Simulation summary

tetragonal Hf2NbCN2 (I4mm); LDA (remark: doubtful: it includes the strain energy of another functional's geometry); heat of formation: -1.6 eV/atom
Rb2Te3 (Cmc21); r2SCAN; heat of formation: -0.9 eV/atom
BiNbO4 (C2/c); HSE06; heat of formation: -2.1 eV/atom
cubic thorium antimonide (Th3Sb4) (I-43d); HSE06; heat of formation: -1.1 eV/atom
tetragonal LiSc2Cd4Al intermetallic (P4/mmm); PBEsol; heat of formation: -0.3 eV/atom
Np3Sn5Si2 (Cmmm); r2SCAN; heat of formation: -0.4 eV/atom
cubic LiSiB (F-43m), spin polarization neglected; r2SCAN; heat of formation: 0.2 eV/atom
trigonal GaInBP3 (P3m1); LAK (remark: doubtful: it includes the strain energy of another functional's geometry); heat of formation: -0.1 eV/atom
tetragonal lead titanium vanadium oxide (Pb2TiVO6) (I4mm); r2SCAN; heat of formation: -2.3 eV/atom
orthorhombic zinc iron ruthenium oxide (ZnFeRuO4) (Imma); r2SCAN+U; heat of formation: -1.5 eV/atom
LiMg4B3N6 (Im-3m); PBE; heat of formation: -0.7 eV/atom
rhombohedral strontium calcium silicide (Sr3CaSi8) (R32); r2SCAN; heat of formation: -0.4 eV/atom